DFT results

When Hf4ZrCu (P4/mmm, tetragonal) is calculated with DFT-PBEsol, the unit cell volume is 119.6 Å³ and the number of atoms in the cell is 6.
We ran DFT-HSE06 on CaAu2GaAl (I-4m2) and found that its unit cell volume (Z = 2) is 206.5 Å³.
When Hf2CoNi3Si4 (Cm, monoclinic) is calculated with DFT-PBEsol, the unit cell volume (Z = 2) is 263.7 Å³.
We ran DFT-PBEsol on InSc4GaN6 (Cmmm, orthorhombic) and found that its unit cell volume is 267.9 Å³ and its number of atoms in the cell is 24.
When Ag4Al3 (Immm, orthorhombic) is calculated with BEEF-vdW, the unit cell volume is 241.6 Å³, the number of formula units Z is 2 and the volume per atom is 17.26 Å³.
When KHI2 (I4/mcm) is calculated with vdW-DF3-opt1, the unit cell volume (16 atoms) is 512.9 Å³ and the volume per atom is 32.05 Å³.
When B9C3N8 (R-3m, rhombohedral) is calculated with DFT-r2SCAN, the unit cell volume (hexagonal axes) is 1140 Å³ and the number of formula units Z is 6.
When Cs2BaO2 (I-42d, tetragonal) is calculated with DFT-HSE06, the unit cell volume is 549.8 Å³ and the number of formula units Z is 4.
We ran PET-OMat-S (machine-learned potential) on NiAg (P-6m2) and found that its unit cell volume (2 atoms) is 28.51 Å³ and its volume per atom is 14.25 Å³.
When ScZnIn (P-62m, hexagonal) is calculated with DFT-r2SCAN, the unit cell volume (9 atoms) is 177.3 Å³.
We ran PET-OMAD-S (machine-learned potential) on K2MgGeTe4 (I-42m, tetragonal) and found that its unit cell volume is 511.2 Å³, its number of formula units Z is 2 and its volume per atom is 31.95 Å³.
We ran DFT-r2SCAN on C5N6 (P3221, trigonal) and found that its unit cell volume (Z = 6) is 992.0 Å³.
When ZrNbCN (R3m, rhombohedral) is calculated with DFT-PBEsol, the unit cell volume (hexagonal axes, 12 atoms) is 137.7 Å³.
We ran DFT-PBE on Al3BC3 (P63/mmc, hexagonal) and found that its unit cell volume (Z = 2) is 161.8 Å³.
When Ca2NCl (P63/mmc) is calculated with PET-OMat-S (machine-learned potential), the unit cell volume (8 atoms) is 155.3 Å³ and the volume per atom is 19.41 Å³.
When sphalerite ZnTe is calculated with AFQMC, the unit cell volume is 225.5 Å³, the number of formula units Z is 4 and the volume per atom is 28.19 Å³.